First-principles data

| Crystal | Space group | Functional | Surface energy γ of the lowest-energy face in its most stable termination [J/m^2] | Work function Φ for the most stable facet and termination [eV] |
|---|---|---|---|---|
| rock-salt YS | Fm-3m | r2SCAN+rVV10 | 0.81 | 2.42 |